Calculated properties

r2SCAN meta-GGA predicts that monoclinic ordered ZnS0.5Se0.5 (space group Pm, #6) has a unit-cell volume of 337.7 Å³ and a number of atoms in the cell of 16.
r2SCAN meta-GGA gives monoclinic IN2Sr2 (space group C2/c, #15) a unit-cell volume of 467.6 Å³ and a number of atoms in the cell of 20.